Calculated properties

Compound  Symmetry  Theory  Result
monoclinic CdO2Zn  Cm, No. 8  SevenNet-0 (machine-learned potential)  cell volume V (24 atoms) 349.6 Å³
Re12Co12Al5  I-43m  PBE  volume of the conventional unit cell 782.4 Å³; number of formula units Z 2; volume per atom 13.49 Å³